DFT results

r2SCAN predicts that Sc3RhCu2Ge3 (Amm2) has a cell volume (Z = 2) of 293.3 Å³ and a volume per atom of 16.30 Å³.

r²SCAN+rVV10 predicts that Co2Zr2TaN5 (Cm) has a conventional cell volume of 219.4 Å³ and a number of formula units Z of 2.

r²SCAN+U gives CsCuO(O2) (P2_1/c) a volume of the unit cell of 389.6 Å³ and a number of atoms in the cell of 20.

PBE predicts that BaPbRu2O6 (P4/mmm) has a unit cell volume (10 atoms) of 129.9 Å³ and a volume per atom of 12.99 Å³.

r2SCAN predicts that FeCo5 (P4/mmm) has a cell volume of 65.94 Å³ and a number of atoms in the cell of 6.

PBEsol predicts that TiFeIrZn (F-43m) has a cell volume V of 208.8 Å³, a number of formula units Z of 4 and a volume per atom of 13.05 Å³.

rVV10 gives PbSnTeSe (P2_1/m) a unit-cell volume of 257.6 Å³, a number of formula units Z of 2 and a volume per atom of 32.20 Å³.

MACE-MPA-0 (machine-learned potential) gives TaHfMoC3 (P3m1) a unit cell volume of 67.88 Å³, a number of formula units Z of 1 and a volume per atom of 11.31 Å³.

HSEsol predicts that RuZn8Si7Sb16 (I-4) has a conventional cell volume (64 atoms) of 1709 Å³.

r²SCAN+rVV10 gives MgZn2Te3 (Cc) a unit cell volume (Z = 4) of 715.7 Å³.

r²SCAN+rVV10 gives SnBrCl (Pnma) a unit-cell volume (12 atoms) of 356.8 Å³.

r²SCAN+rVV10 gives SrNiAuGa (R3m) a conventional cell volume (hexagonal axes, 12 atoms) of 254.9 Å³.